Simulation summary

Formula, Space group, Case, Functional, Surface energy [J/m²]
TiSi2C3, "Imm2, orthorhombic", "(100) slab, 9.4 Å film", HSE, 2.32